We ran G0W0@HSE06 on Tl2O3 [Ia-3] (on the HSE06 structure) and found that its calculated E_g is 0.5 eV. Experimentally, Tl2O3 (Ia-3) has a band gap of 1.4 eV (degenerate n-type). We ran DFT-HSE06 on triclinic C15H14N2O6 [P-1, no. 2] and found that its calculated E_g is 3.0 eV. When orthorhombic CH5NTeZn [Pbca, no. 61] is calculated with r2SCAN+rVV10, the calculated E_g is 3.3 eV. We ran DFT-HSE06 on orthorhombic AlMnZnS4 [Imma, no. 74] and found that its calculated E_g is 0.0 eV. We ran DFT-HSE06 on monoclinic C10H6Br6HgN2 [C2/m, no. 12] and found that its calculated E_g is 3.6 eV. We ran DFT-HSE06 on monoclinic CeNa2GeTe4 [P2/m, no. 10] and found that its calculated E_g is 0.8 eV. When C14H12O5S [P-1] is calculated with DFT-HSE06, the calculated E_g is 4.0 eV. When NaLiTeO4 [I-4] is calculated with B3LYP, the calculated E_g is 4.9 eV. When rhombohedral TaLaSr2Se6 [R-3, no. 148] (in the Ba2LaTaSe6 lattice) is calculated with TPSSh, the calculated E_g is 1.3 eV. We ran DFT-HSE06 on AgCuNiO4 [P2/m] and found that its calculated E_g is 0.2 eV. We ran DFT-HSE06 on orthorhombic PdNa3H4 [Pmn21, no. 31] and found that its calculated E_g is 0.0 eV. When Li2PbVCl6 [R3] is calculated with r2SCAN+U, the calculated E_g is 3.0 eV. We ran DFT-HSE06 on monoclinic MnBa2O3 [C2/c, no. 15] and found that its calculated E_g is 3.2 eV. We ran DFT-r2SCAN on YAu2Zn9 [I41/amd] and found that its calculated E_g is 0.0 eV. We ran DFT-HSE06 on a randomly substituted solid solution of HfSSe [P-3m1, no. 164] and found that its calculated E_g is 1.5 eV. We ran GW (G0W0@PBE) on rock-salt CsF [Fm-3m] and found that its calculated E_g is 8.2 eV. Measurements on it find a band gap of 9.9 eV (rocksalt). When orthorhombic BaSbO4B [Pnma, no. 62] is calculated with DFT-HSE06, the calculated E_g is 4.8 eV. We ran DFT-HSE06 on monoclinic UAg3I2F6 [C2/m, no. 12] and found that its calculated E_g is 2.9 eV. We ran GW (G0W0@HSE06) on tetragonal PbSe2 (lead diselenide) [I4/mcm, no. 140] and found that its calculated E_g is 0.3 eV. We ran AM05 on ZrTaNb [I4mm] (on the lattice of TiTaNb) and found that its calculated E_g is 0.0 eV. We ran DFT-HSE06 on orthorhombic CuNiMg [Imma, no. 74] and found that its calculated E_g is 0.0 eV. When SrCu2O2 [I41/amd] (on the r2SCAN structure) is calculated with r2SCANh, the calculated E_g is 2.9 eV. Measurements on it find a band gap of 3.3 eV (298 K). We ran DFT-r2SCAN on orthorhombic SnAgYS3 [Pnma, no. 62] and found that its calculated E_g is 1.6 eV. When trigonal IrMnAgO6 [P-31c, no. 163] is calculated with DFT-HSE06, the calculated E_g is 0.0 eV. When Mg2Cd3S5 [Imm2] is calculated with an optimally tuned hybrid with spin-orbit coupling, the calculated E_g is 3.6 eV. We ran DFT-HSE06 on tetragonal ZnMg2N2 [I4/mmm, no. 139] and found that its calculated E_g is 1.3 eV. When tetragonal InBi3Te4 [I4/mmm, no. 139] is calculated with DFT-HSE06, the calculated E_g is 0.0 eV. We ran DFT-r2SCAN on monoclinic Nb2Sr2SiO7 [P21, no. 4] and found that its calculated E_g is 1.4 eV. We ran r2SCAN+rVV10 on monoclinic Sn3GeSe4 [P2/c, no. 13] and found that its calculated E_g is 0.0 eV. We ran DFT-HSE06 on monoclinic ZnNa2O2 [P21/c, no. 14] and found that its calculated E_g is 3.1 eV. We ran DFT-HSE06 on EuBr2·6H2O [P321] and found that its calculated E_g is 2.4 eV. We ran GW (G0W0@r2SCAN) on elpasolite ScKCs2Cl6 and found that its calculated E_g is 7.7 eV.